DFT results

With r²SCAN with HSE06 band edges, we obtain for substitutional chlorine on the sulfur site (ClS) in KHfS<sub>2</sub>F in P2<sub>1</sub>/m (Wyck. 2e, frac. coords 0.66 0.25 0.37, defect's lowest-energy growth limit) an E<sub>form</sub> at the VBM (q = +1) of -1.87 eV and an E<sub>form</sub> at the VBM (q = 0) of 0.80 eV.
With r²SCAN+rVV10 with HSE06 band edges, we obtain for substitutional europium on the tin site (EuSn) in 4H-tin disulfide in P6<sub>3</sub>mc (under the most favorable growth conditions for the defect) an E<sub>form</sub> at the VBM (q = +1) of 2.00 eV, an E<sub>form</sub> at the VBM (q = 0) of 2.35 eV, an E<sub>form</sub> at the VBM (q = -1) of 3.23 eV and an E<sub>form</sub> at the VBM (q = -2) of 5.46 eV.
Calculations on a missing tellurium atom (VTe) in Nb<sub>3</sub>Sb<sub>2</sub>Te<sub>5</sub> in I-43m (Wyckoff 8c, x = 0.34, y = 0.34, z = 0.34, in the chemical potential limit that most favors the defect) with r²SCAN with HSE06 band edges yield an E<sub>form</sub> at the VBM (q = +2) of 1.63 eV, an E<sub>form</sub> at the VBM (q = +1) of 1.85 eV, an E<sub>form</sub> at the VBM (q = 0) of 2.42 eV, an E<sub>form</sub> at the VBM (q = -1) of 3.28 eV, an E<sub>form</sub> at the VBM (q = -2) of 4.30 eV and an E<sub>form</sub> at the VBM (q = -3) of 5.52 eV.
With r²SCAN with HSE06 band edges, we obtain for substitutional selenium on the sulfur site (SeS) in strontium trisulfide (SrS<sub>3</sub>) in P-42<sub>1</sub>m (Wyckoff 2c, x = 0, y = 0.5, z = 0.19, in the chemical potential limit that most favors the defect) (remark: further charges may be stable) an E<sub>form</sub> at the VBM (q = 0) of 0.11 eV.
Calculations on antimony on the oxygen site (SbO) in anti-Ruddlesden-Popper Ca<sub>4</sub>Sb<sub>2</sub>O in I4/mmm (under the most favorable growth conditions for the defect) with r²SCAN+rVV10 with HSE06 band edges (remark: further charges may be stable) yield an E<sub>form</sub> at the VBM (q = +2) of 3.08 eV, an E<sub>form</sub> at the VBM (q = +1) of 3.85 eV, an E<sub>form</sub> at the VBM (q = 0) of 4.73 eV and an E<sub>form</sub> at the VBM (q = -1) of 5.24 eV.
With r²SCAN+rVV10 with HSE06 band edges, we obtain for substitutional nitrogen on the tellurium site (NTe) in BaMgTe<sub>2</sub> in Pnma (Wyckoff 4c, x = 0.13, y = 0.25, z = 0.75, in the chemical potential limit that most favors the defect) an E<sub>form</sub> at the VBM (q = +1) of 2.66 eV, an E<sub>form</sub> at the VBM (q = 0) of 2.79 eV and an E<sub>form</sub> at the VBM (q = -1) of 3.21 eV.
Calculations on the hydrogen interstitial (H<sub>i</sub>) in PZT 50/50 (Pb<sub>2</sub>ZrTiO<sub>6</sub>) in P4mm (under the most favorable growth conditions for the defect) with r²SCAN with HSE06 band edges yield an E<sub>form</sub> at the VBM (q = +1) of -1.25 eV, an E<sub>form</sub> at the VBM (q = 0) of 1.60 eV and an E<sub>form</sub> at the VBM (q = -1) of 4.95 eV.
With r²SCAN+rVV10 with HSE06 band edges, we obtain for a missing cadmium atom (VCd) in MgCdSn<sub>2</sub>As<sub>4</sub> in I-4 (under the most favorable growth conditions for the defect) (remark: further charges may be stable) an E<sub>form</sub> at the VBM (q = 0) of 2.21 eV and an E<sub>form</sub> at the VBM (q = -2) of 2.78 eV.